{"compound": "Pt₈Ti₂Ge", "space_group": "Immm, #71", "method": "r2SCAN meta-GGA", "energy above the convex hull [meV per atom]": 85, "cohesive energy Ec [eV per atom]": 6.04, "density of states at the Fermi level [per eV per atom]": 0.23, "bare electronic specific heat coefficient γ [mJ/(mol K²)]": 5.9, "crystal density [g cm⁻³]": 16.8, "formation energy E_f calculated with spin–orbit coupling (SOC) [eV per atom]": -0.676}